Ru2IrO5 in C2/m, No. 12 was studied in r2SCAN, where its net moment per formula unit equals 0.00 μB.

Within TM, Ti2NbTe4 in C2/m, No. 12 (remark: another spin order may be lower) is found to have a net moment per formula unit of 2.24 μB.

YBiTe3 in R-3m was studied in r²SCAN+rVV10, where its net moment per formula unit equals 0.00 μB.

Within r²SCAN+D4, IrPt in R-3m, No. 166 is found to have a net moment per formula unit of 0.00 μB.

Within r2SCAN, Lu2ZrO4(SeO4) in I-42m, No. 121 is found to have a net moment per formula unit of 0.00 μB.

Within r2SCAN, Sr2MgGe2 in Cmcm, No. 63 is found to have a net moment per formula unit of 0.00 μB.

Within r2SCAN, ZrIr2In7 in I4/mmm, No. 139 is found to have a net moment per formula unit of 0.00 μB.

B2 PdCu in Pm-3m, No. 221 was studied in r2SCAN, where its net moment per formula unit equals 0.00 μB.

YCu2BS4 in I-42m, No. 121 was studied in PBE, where its net moment per formula unit equals 0.00 μB.

MoAlP in P4/nmm, No. 129 was studied in r2SCAN, where its net moment per formula unit equals 0.00 μB.

Within r²SCAN+rVV10, Os2TiGe in Fm-3m, No. 225 is found to have a net moment per formula unit of 0.00 μB.

Pt3Te2Se4 in P3m1, No. 156 was studied in optB86b-vdW, where its net moment per formula unit equals 0.00 μB.